r²SCAN with HSE06 band edges predicts that Cl incorporated on the O sublattice in scheelite-type ZrSiO4 (remark: further charges may be stable) has a transition level above valence band (+1/0) of 4.96 eV and a transition level below conduction band (+1/0) of 1.02 eV.

r²SCAN gives the (100) surface of orthorhombic CoAs2 [Pnnm, #58] (As-terminated, with Co beneath) a surface energy of 1.79 J/m².

vdW-DF-cx gives monoclinic In4MgS3 [P2/c, #13] a density of states within about 0.4 eV of the Fermi level of 0.268 states/eV per atom.

r²SCAN predicts that rhombohedral NaAcS2 [R-3m, #166] has a bulk modulus of 37 GPa.

r²SCAN predicts that tetragonal NbPd2Pt9 [P4/mmm, #123] has a plasma frequency of 4.20 eV, a rms Fermi velocity of 3.03 ×10⁵ m/s, a resistivity times mean free path of 9.62 ×10⁻¹⁶ Ω m², a lowest plasma frequency of 3.54 eV, a highest plasma frequency of 4.49 eV and a resistivity times mean free path along best axis of 8.74 ×10⁻¹⁶ Ω m².

r²SCAN gives tetragonal In2TeSe4 [I4/m, #87] a mean static permittivity of 18.2, a mean polar phonon of 22 meV and a mean phonon of 16 meV.

r²SCAN gives triclinic Ba4CuInBi4 [P-1, #2] (without spin polarization) a formation energy of -0.88 eV per atom.

r²SCAN gives monoclinic Ca2GaSnN [P21/m, #11] a reflectance (450 nm) of 41 %, a reflectance (550 nm) of 39 %, a reflectance (633 nm) of 38 % and a reflectance (650 nm) of 37 %.

r²SCAN predicts that monoclinic Ti2NiPtSn2 [Pm, #6] has an electron density of states mass of 1.1 m_e, an effective density of conduction states at 300 K of 3e+19 per cm³, a distance to the next conduction band of 0.24 eV, a hole mass of 1.8 m_e, a hole density of states mass of 2.9 m_e and an effective density of valence states at 300 K of 1.2e+20 per cm³.

HSE06 gives hexagonal KBaAs [P63/mmc, #194] a calculated smallest direct gap of 1.154 eV.

r²SCAN+rVV10 predicts that tetragonal KGa3(110) covered by tetragonal PbTiO3(100) has a work of separation of 0.92 J/m², a shortest distance across of 2.02 Å and an interface dipole of 0.66 eV.

spin-polarised G₀W₀@HSE06 (with r²SCAN+U's spin-orbit coupling added) gives FeVO3 [P21/c] (start: HSE06) a band gap by G0W0 from HSE06 with spin-orbit coupling of 1.67 eV, a splitting of the conduction edge between the spins by G0W0 from HSE06 with spin-orbit coupling of 1.78 eV and a margin from the conduction edge up to the lowest empty d level by G0W0 from HSE06 with spin-orbit coupling of 0.00 eV.

r²SCAN predicts that Mn2GeSe4 olivine has a vibrational free energy (50 K) of 26 meV/atom, a vibrational free energy (100 K) of 21 meV/atom, a vibrational free energy (200 K) of -2 meV/atom, a vibrational free energy (298 K) of -36 meV/atom, a vibrational free energy (600 K) of -183 meV/atom and a vibrational free energy (1000 K) of -438 meV/atom.

HSE06 gives cubic SrCaS2 [Fd-3m, #227] a calculated least direct gap of 3.39 eV.

r²SCAN+rVV10 gives rhombohedral YInPo2 [R-3m, #166] a nearest neighbours (Y–Po) of 3.17 Å and a nearest neighbours (In–Po) of 3.41 Å.

r²SCAN+rVV10 gives tetragonal NiAuGa2Te4 [I-4, #82] a sizes of spin moments (with spin-orbit coupling, Ni) of 0.65 μB.

r²SCAN predicts that tetragonal Hf4MnIr3 [I4/mmm, #139] has a resistivity times mean free path along worst axis of 19.7 ×10⁻¹⁶ Ω m².

r²SCAN gives a dilute Si solute in hcp Zr (remark: it replaces Zr) a heat of solution from its element of -0.99 eV, a heat of solution at saturation of 1.49 eV, a change of volume of -14.5 Å³ per solute atom and a strongest binding with a neighbouring vacancy of 0.19 eV.

mBEEF gives a (110) film of La2Ti2O7 (ca. 12 Å thick, in the ordered crystal's own setting, outermost O sites occupied by Se) an ionization potential of 6.69 eV.

HISS gives orthorhombic ScGe2 [Cmcm, #63] a volume of 18.1 Å³ per atom.

r²SCAN+rVV10 predicts that cubic Si(100) covered by orthorhombic Cr3C2(001) has a shortest distance across of 1.93 Å and an interface dipole of 0.152 eV.

r²SCAN gives Tl3Np2TiS6 [C2/m] an energy above hull of 43 meV/atom, a cohesive energy of 4.50 eV/atom, a density of 7.17 g/cm³ and a formation energy with spin-orbit coupling of -1.322 eV/atom.

r²SCAN shifted to the HSE06 gap predicts that triclinic Li2SrIrF8 [P-1, #2] has a calculated onset above band gap of 0.03 eV, an onset of direct absorption at 10 per μm of 5.44 eV, a direct absorption at 589 nm of 0.00 per μm and an efficiency of an ideal solar cell 0.5 μm thick by direct absorption of 4.7 %.

r²SCAN with HSE06 band edges predicts that a La5Si3 contact on Si(111), with Ti segregation (remark: this method failed its lab check) has an electron barrier of 0.30 eV and a hole barrier of 0.82 eV.

Experimentally, Cu on Al2O3 (amorphous) has a Schottky barrier for electrons of 3.6 eV (ALD film on (100) Si, not crystallized, internal photoemission). r²SCAN+rVV10 with HSE06 band edges predicts that a film of cubic Cu(111) on rhombohedral Al2O3(0001), lattice match 2 (remark: this method failed a lab check: a barrier's change between two metals on one substrate) has an electron barrier of 4.92 eV and a hole barrier of 3.28 eV.

In experiments on unstrained B (beta-rhombohedral, R-3m), the electronic permittivity is 8.4 (polycrystal, short-wavelength side of the 21 um absorption band). In experiments on unstrained B (phase not stated), the refractive index is 3.2 (at 1000 nm). r²SCAN gives alpha-B (ε_[11-20] = +2.25%, uniaxial) a lowest optical phonon at the zone centre (negative if imaginary) of 485.5 cm⁻¹, a mean electronic relative permittivity of 9.018 and a long-wavelength refractive index (mean over directions) of 3.003.

PBEsol predicts that tetragonal YSc2InN4 [P4/mmm, #123] (-1% (001) biaxial strain) (remark: without LO-TO splitting) has a highest zone-center phonon frequency of 542 cm⁻¹.

HSE06 + SOC gives electrons in Pd3P2Se6S2 [P-3m1] a Seebeck coefficient at 900 K (doping 1e+18 per cm³) of -622 μV/K, a Seebeck coefficient at 900 K (doping 1e+19 per cm³) of -424 μV/K, a Seebeck coefficient at 900 K (doping 1e+20 per cm³) of -237 μV/K and a Seebeck coefficient at 900 K (doping 1e+21 per cm³) of -102 μV/K.

PBEsol+DMFT gives trigonal V2Re2S3Te5 [P3m1, #156] (lattice fixed to that of Mo2Re2S3Te5) a largest lasting moment of a d shell in the paramagnet of 0.862 μB, a largest instantaneous moment of a d shell of 2.055 μB and a mass enhancement of the quasiparticles of 1.449.

r²SCAN predicts that Ca2Ir2Si [C2/c] has a wavelength (dip in reflectance) of 610 nm and a reflectance (dip in reflectance) of 40 %.

r²SCAN+rVV10 predicts that monoclinic C8H7BrO4 [P21/c, #14] has an electrons per atom (filled shells, Br 4p) of 4.9 and a band centre from the valence band top (filled shells, Br 4p) of -2.22 eV.

r²SCAN+rVV10 predicts that Mg2Sn2AsP3 [C2] has a lattice thermal conductivity along a at 300 K by the Boltzmann equation in r2SCAN of 15.72 W/(m K), a lattice thermal conductivity along b at 300 K by the Boltzmann equation in r2SCAN of 12.76 W/(m K), a lattice thermal conductivity along c at 300 K by the Boltzmann equation in r2SCAN of 13.90 W/(m K), a free path beyond which half of the heat is carried at 300 K by the Boltzmann equation in r2SCAN of 214.9 nm, a mean lattice thermal conductivity with one isotope of each element at 300 K by the Boltzmann equation in r2SCAN of 14.78 W/(m K) and a share of the heat-carrying phonons' scattering that is by four-phonon collisions at 300 K by the Boltzmann equation in r2SCAN of 8.0 %.